compound  space group  method  remark  result
SbS  P3̄m1  rev-vdW-DF2  -  magnetic moment per formula unit 0.00 μB
K₂Zn₃SiAs₄  C222  r²SCAN  -  total spin moment per formula unit 0.00 μB
Li₄V₃SbO₈  C2/m  PBE+U  another spin order may be lower  magnetic moment 2.00 μB per formula unit
potassium sulfide K₂S  P6₃/mmc  r²SCAN  -  net magnetic moment 0.00 μB per formula unit
TiBr2Cl  P1  rVV10  another spin order may be lower  total magnetic moment per formula unit 1.0 μB
Fe2Co2N  P4/mmm  WC  -  magnetic moment 7.74 μB/formula unit
Sc2S3-type Lu₂Se₃  -  r²SCAN  -  net magnetisation 0.00 μB per formula unit
bismuth vanadium oxide BiVO₄  P2₁/m  r²SCAN  -  total magnetic moment per formula unit 0.00 μB
rubidium gold bromide Rb₄Au₃Br  Cmcm  r²SCAN  -  magnetic moment 0.00 μB/formula unit
UHfTa2C4  R3m  r²SCAN  the magnetic order is undecided  net moment 1.4 μB/formula unit
barium bismuth oxide Ba₃Bi₂O₆  I4/mmm  r²SCAN  -  total magnetic moment 0.00 μB per formula unit
ε-InSe  -  r²SCAN+rVV10  -  total magnetic moment 0.00 μB/formula unit
TaCr₂CN₂  Amm2  GGA-PBE  another spin order may be lower  total spin moment 0.63 μB per formula unit
tantalum vanadium oxide TaVO₄  Cmmm  GGA-PBEsol  other calculations of this phase find no net moment  net magnetic moment 1.94 μB per formula unit
Mn₃GeC  Pm3̄m  r²SCAN  -  magnetic moment 0.00 μB per formula unit
TiBe₁₂ intermetallic  I4/mmm  revTPSS  -  total spin moment 0.00 μB per formula unit